Simulation summary

| formula | space group | method | result |
|---|---|---|---|
| CsSmTe₂ | R3̄m | r²SCAN+rVV10 | conventional cell volume (hexagonal axes) 481.3 Å³; number of formula units Z 3 |
| Ga₇P₃As₂Sb₂ | R3m | GFN1-xTB (tight binding) | cell volume V (hexagonal axes) 1037 Å³; number of formula units Z 3; volume per atom 24.69 Å³ |
| HfTa₅Si₄ | P4/m | PBEsol | unit cell volume (Z = 1) 157.4 Å³ |
| Sm₂O₂Te | I4/mmm | PBEsol | conventional cell volume (Z = 2) 197.6 Å³ |
| BaLuP₂O₈ | P3̄m1 | r2SCAN | volume of the conventional unit cell 187.8 Å³; number of formula units Z 1 |
| Na₂CuInF₇ | Imma | r2SCAN | cell volume (Z = 4) 588.3 Å³ |
| TlBiF₄ | R3̄m | SevenNet-l3i5 (machine-learned potential) | unit cell volume (hexagonal axes) 347.7 Å³; number of atoms in the cell 18 |
| Zr2Pd4HgAu | Cmmm | r²SCAN+D3(BJ) | unit cell volume (Z = 2) 268.4 Å³ |
| TiNb₂Mo₃Co₇ | R3m | MACE-MPA-0 (machine-learned potential) | unit cell volume (hexagonal axes) 511.0 Å³; number of atoms in the cell 39 |
| K₂MoS₄ | Pnma | r²SCAN+rVV10 | cell volume 764.1 Å³; number of formula units Z 4; volume per atom 27.29 Å³ |
| Ti₆MoWCo₄ | I4/mmm | HSE06 | conventional cell volume 332.0 Å³; number of formula units Z 2 |
| IrPtCu₂Al₄ | P3m1 | r2SCAN | unit-cell volume 116.4 Å³; number of formula units Z 1; volume per atom 14.55 Å³ |